{"compound": "Ca2CdI6", "space_group": "C2/m", "system": "sheet, 1 layer", "method": "r2SCAN+D3(BJ)-ATM", "cleavage energy [J/m²]": 0.15}
{"compound": "BaCO3", "space_group": "R3m, No. 160", "method": "r²SCAN", "C11 [GPa]": 124, "C12 [GPa]": 44.6, "C13 [GPa]": 35.9, "C33 [GPa]": 36.0, "C44 [GPa]": 20.0, "C14 [GPa]": -6.5}
{"compound": "Al8AsN4P3", "space_group": "Cm, No. 8", "system": "[010] axis strained uniaxially by +2.25%", "method": "GGA-PBEsol", "atomic volume [Å³ per atom]": 15.0}
{"compound": "C11H17Br2N3Zn", "space_group": "P-1, No. 2", "method": "r2SCAN+rVV10", "principal component of the electric field gradient at the zinc site [×10²¹ V/m²]": 4.33, "electric field gradient asymmetry η at the zinc nucleus": 0.19, "Zn quadrupolar coupling constant C_Q (absolute value) [MHz]": 12.8, "highest Zn NQR frequency [MHz]": 3.80}
{"compound": "Ba3Pd3Sr2", "space_group": "Cm, No. 8", "method": "r²SCAN", "atomic volume [Å³ per atom]": 42.2}
{"compound": "C18H20MnN4O8", "space_group": "P-1", "method": "r2SCAN+rVV10", "C44 [GPa]": 7.8, "C55 [GPa]": 17.9, "C66 [GPa]": 6.2, "C14 [GPa]": -3.5, "C15 [GPa]": -5.2, "C16 [GPa]": 5.4}
{"compound": "AgO8S2V", "space_group": "R-3, No. 148", "method": "r2SCAN+U", "depth of the other spin channel's band edge below the valence band maximum [eV]": 0.81, "opposite-spin conduction band edge above the CBM [eV]": 1.27}
{"compound": "Ba4Cl5Sb", "space_group": "Immm, No. 71", "method": "PBEsol0+SOC", "calculated energy gap [eV]": 2.45}
{"compound": "AsBeGeP", "space_group": "Cc, No. 9", "system": "antimony-on-phosphorus substitution, sublattice concentration 1/8", "method": "r²SCAN", "lattice parameter along the a axis [Å]": 7.545, "b [Å]": 7.556, "lattice parameter c [Å]": 6.543, "average distance from the dopant site to its 4 nearest neighbors [Å]": 2.467, "relative variation of the volume per atom [%]": 2.534}
{"compound": "Fe2Mn3O24P6Sn", "space_group": "P1, No. 1", "method": "r2SCAN+U", "net magnetization [T]": 0.13}
{"compound": "F6MgSrZn", "space_group": "P-31c, No. 163", "system": "temp. 300 K", "method": "r²SCAN", "intragranular κ_lat along the a axis (grain size 100 nm) [W/(m K)]": 3.0, "lattice contribution to the thermal conductivity along b within one grain of size 100 nm [W/(m K)]": 3.0, "lattice thermal conductivity κ_L of an individual 100 nm crystallite along the c axis [W/(m K)]": 2.5}
{"compound": "Cr3GaMn2S8", "space_group": "R-3m, No. 166", "method": "MACE-MPA-0 (machine-learned potential)", "remark": "not the ground state", "G_VRH [GPa]": 24.76, "modulus of elasticity (Hill average) [GPa]": 66.97, "elastic modulus C11 [GPa]": 119.6, "elastic modulus C12 [GPa]": 59.86, "elastic modulus C13 [GPa]": 50.33, "elastic modulus C33 [GPa]": 121.5}
{"compound": "AsBaSe3", "space_group": "P2_1/c, No. 14", "system": "iodine-on-selenium substitution, Wyck. 4e, frac. coords [0.36, 0.5, 0.27]", "method": "r2SCAN+rVV10 with HSE06 band edges", "ZPL energy for hole capture by the 0 charge state [eV]": 1.27, "Franck-Condon shift d_FC for capture of a hole by a center of charge 0 [eV]": 0.46, "mean phonon energy ħω for hole capture at q = 0 [meV]": 13, "Huang–Rhys factor (lower bound) for hole capture in the 0 charge state": 35.7, "classical hole capture barrier (q = 0) [eV]": 0.36, "free-to-bound emission peak (radiative hole capture, initial q = 0) [eV]": 0.81}
{"compound": "PtRh8Y3", "space_group": "R-3m, No. 166", "method": "r²SCAN", "C_abs/V of a small sphere in water (400–700 nm) [μm²/μm³]": 12, "C_abs/V of a small sphere in water (700–1350 nm) [μm²/μm³]": 3.2}
{"compound": "C8H12Ag2FeN4O2S2", "space_group": "P2_1/c, No. 14", "method": "r2SCAN+rVV10", "O quadrupolar coupling constant C_Q (absolute value) [MHz]": 10.5, "highest O NQR frequency [MHz]": 3.09, "principal component of the electric field gradient at the sulfur site [×10²¹ V/m²]": -20.7, "electric field gradient asymmetry η at the sulfur nucleus": 0.45, "S quadrupolar coupling constant C_Q (absolute value) [MHz]": 34.7, "highest S NQR frequency [MHz]": 17.9}
{"compound": "La3Pt2Si4", "space_group": "C2/m, No. 12", "method": "r²SCAN", "remark": "metallic, and in good metals electrons carry most of the heat", "B/G": 2.00, "compressional wave velocity [km/s]": 4.73, "S-wave velocity V_S [km/s]": 2.59, "Debye velocity [km/s]": 2.89, "T_Debye [K]": 306, "κ_min [W/(m K)]": 0.70}
{"compound": "Bi2O7Ti2", "space_group": "Ima2, No. 46", "measured": "Bi2O7Ti2 (pyrochlore, Fd-3m): band gap 2.8 eV (approximate)", "method": "r2SCANh", "calculated energy gap [eV]": 3.71}
{"compound": "CS2", "space_group": "P4_2/mnm, No. 136", "method": "r2SCAN+D3(BJ)", "atomic volume [Å³ per atom]": 26.9}
{"compound": "Rb2CeCl4F2", "space_group": "C2/m", "method": "r2SCAN+rVV10", "energy above the hull (EAH) [meV atom⁻¹]": 21, "cohesive energy E_c [eV per atom]": 4.25, "crystal density [g/cm³]": 3.45}
{"compound": "C11H19NO4", "space_group": "P1, No. 1", "method": "r2SCAN+rVV10", "electron effective mass at 16° from the a axis [m_e]": 2.3, "electron effective mass at 21° from the normal to the ac plane [m_e]": 7.2}
{"compound": "FeI2", "space_group": "C2/m, No. 12", "measured": "FeI2 (P-3m1): density 5.31 g/cm³ (given as specific gravity), formation enthalpy -24.2 kcal/mol (298 K)", "method": "r2SCAN+U+rVV10", "energy above the hull (EAH) [meV atom⁻¹]": 0.0, "crystal density [g/cm³]": 5.30, "heat of formation with spin-orbit effects included [eV per atom]": -0.414}
{"compound": "Ba2O5Sc2", "space_group": "Ima2, No. 46", "method": "r²SCAN", "C44 [GPa]": 48.0, "C55 [GPa]": 56.8, "C66 [GPa]": 56.3}
{"compound": "CdCu2PbS2Se2", "space_group": "C2, No. 5", "system": "at the lattice parameters of Cu2CdGeS2Se2", "method": "r²SCAN", "lowest zone-center optical phonon frequency (negative if imaginary) [cm⁻¹]": 32.07}
{"compound": "BaSnRuO5", "space_group": "R3m", "method": "HSE06", "remark": "the magnetic order is undecided", "largest atom-resolved magnetic moment [μB]": 1.64, "net magnetization [T]": 0.00}
{"compound": "CuDy3S7Si", "space_group": "P6_3, No. 173", "method": "r²SCAN", "Dy RMS displacement per axis at 0 K [Å]": 0.035, "Cu RMS displacement per axis at 0 K [Å]": 0.048, "Si RMS displacement per axis at 0 K [Å]": 0.046, "S RMS displacement per axis at 0 K [Å]": 0.050}
{"compound": "La2S5Sn", "space_group": "Pbam, No. 55", "system": "temp. 600 K", "method": "r²SCAN", "Λ_median of heat-carrying phonons [nm]": 6.0, "thermal-conductivity-weighted median phonon group velocity [km/s]": 2.3, "median phonon scattering time for heat-carrying modes [ps]": 2.3}
{"compound": "MgPbSe3Sn", "space_group": "P3m1, No. 156", "system": "(11-20) surface plane, 4.1 Å thick film", "method": "GGA-PBEsol", "surface electron affinity χ [eV]": 3.25}
{"compound": "AlB2N3", "space_group": "P6_3mc, No. 186", "system": "under 8 GPa", "method": "DD-r2SCANH", "calculated minimum vertical band gap [eV]": 7.452}
{"compound": "Ni3O6Pt", "space_group": "R3, No. 146", "method": "PBEsol+SOC", "calculated minimum vertical band gap [eV]": 0.367}
{"compound": "Au4SbSn", "space_group": "P4mm, No. 99", "method": "GGA-PBEsol", "near-Fermi-level density of states (DOS, window half-width ≈ 0.2 eV) [states/eV per atom]": 0.298}
{"compound": "Sr2.25Ca0.75SiO", "space_group": "Pnma", "system": "random alloy", "method": "HSE06", "bandgap calculated with spin–orbit coupling (SOC) [eV]": 0.64, "calculated band gap bowing parameter [eV]": 0.16}
{"compound": "KNpO8S2", "space_group": "P-1, No. 2", "method": "r²SCAN", "C45 [GPa]": 3.2, "C46 [GPa]": -5.4, "C56 [GPa]": -11.2}